Calculated properties

With r2SCAN, we obtain for Ba3FeRu2O9 (#194) a mass per unit volume of 6.71 g cm⁻³, an energy relative to competing phases of -13 meV per atom, a cohesive energy (E_coh) of 5.42 eV per atom and a density of states at the Fermi level of 0.20 per eV per atom.
Calculations on Sb45Te55 glass with r2SCAN+rVV10 (remark: a learned potential made the glass) yield a dens. of 5.88 g cm⁻³.
With r2SCAN+rVV10, we obtain for Zn15Al (#187) a mass per unit volume of 7.28 g cm⁻³, an energy relative to competing phases of 15 meV per atom, a cohesive energy (E_coh) of 1.80 eV per atom and a density of states at the Fermi level of 0.16 per eV per atom.
Calculations on amorphous Si63Sr37 oxide with r2SCAN+rVV10 (remark: a learned potential made the glass) yield a mass density ρm of 3.323 g cm⁻³, a modulus of elasticity in tension of 62.393 GPa, a mean coordination of the cations of 5.066, a bond length averaged over all bonds of 2.122 Å and an energy of formation of -3.140 eV per atom.
With r2SCAN, we obtain for YAuAl (#62) a mass per unit volume of 8.35 g cm⁻³, an energy relative to competing phases of -60 meV per atom, a cohesive energy (E_coh) of 4.60 eV per atom and a density of states at the Fermi level of 0.51 per eV per atom.
Calculations on Si0.87Mg0.13OxNy glass (N/(N+O) = 0.66) with r2SCAN+rVV10 (remark: a learned potential made the glass) yield a dens. of 2.87 g cm⁻³.
Calculations on Hf2Os3Ge (R-3m) with r2SCAN yield a mass per unit volume of 16.86 g cm⁻³, an energy relative to competing phases of 230 meV per atom, a cohesive energy (E_coh) of 7.19 eV per atom and a density of states at the Fermi level of 0.78 per eV per atom.
Calculations on CaFeScO4 (#11) with r2SCAN+U yield a mass per unit volume of 4.33 g cm⁻³ and an energy relative to competing phases of 13 meV per atom.
Calculations on Cd2SnS3 (C2/m) (C2/m order) with r2SCAN yield a mass per unit volume of 5.608 g cm⁻³, an average nearest-neighbor distance of 2.724 Å, a lattice constant a of 6.823 Å, a unit-cell parameter b of 11.87 Å, a lattice constant c of 6.816 Å and a lattice parameter β (conventional cell) of 109.3 °.
With HSE06, we obtain for BaAu2Te2 (#139) a mass per unit volume of 9.145 g cm⁻³, an average nearest-neighbor distance of 3.025 Å, a lattice constant a of 4.411 Å, a lattice constant c of 14.68 Å and an average Au-site bond length (8 nearest neighbors) of 2.999 Å.
Calculations on CaMnO2 (I-42d) with r2SCAN yield a mass per unit volume of 3.54 g cm⁻³, an energy relative to competing phases of 113 meV per atom and a cohesive energy (E_coh) of 5.20 eV per atom.
Calculations on WMoPt2 (#25) with r2SCAN yield a mass per unit volume of 18.31 g cm⁻³, an average nearest-neighbor distance of 2.733 Å, a lattice constant a of 2.733 Å, a unit-cell parameter b of 4.481 Å, a lattice constant c of 4.960 Å and an average Pt-site bond length (11 nearest neighbors) of 2.776 Å.
With r2SCAN, we obtain for Ce2PSe (#141) a mass per unit volume of 6.01 g cm⁻³, an energy relative to competing phases of 13 meV per atom, a cohesive energy (E_coh) of 5.48 eV per atom and a density of states at the Fermi level of 0.52 per eV per atom.
Calculations on Fe3O3(PO4)·3H2O (#1) with r2SCAN+U+rVV10 yield a mass per unit volume of 2.93 g cm⁻³ and an energy relative to competing phases of 92 meV per atom. Experiment gives Fe3(OH)6PO4 (asowskite) a density of 2.5 g/cm³.
With r2SCAN, we obtain for YAuF6 (#33) a mass per unit volume of 5.41 g cm⁻³, an energy relative to competing phases of 4 meV per atom and a cohesive energy (E_coh) of 4.43 eV per atom.
With r2SCAN, we obtain for CsIrSe2 (#160) a mass per unit volume of 7.804 g cm⁻³, an average nearest-neighbor distance of 2.779 Å, a lattice constant a of 3.918 Å, a lattice constant c of 23.20 Å and an average Cs-site bond length (16 nearest neighbors) of 3.864 Å.